First-principles data

compound	symmetry	method	result
CaO6SnTe	P312	DFT (r2SCAN)	isochoric heat capacity (50 K) 22.5 J/(mol K); isochoric heat capacity (100 K) 63.0 J/(mol K); isochoric heat capacity (200 K) 126.9 J/(mol K); isochoric heat capacity (298 K) 164.7 J/(mol K); isochoric heat capacity (600 K) 206.1 J/(mol K); isochoric heat capacity (1000 K) 217.8 J/(mol K)
GaGe3Mn4	R3	PBEsol+DMFT	electronic heat capacity coefficient γ 84.16 mJ/(mol K²)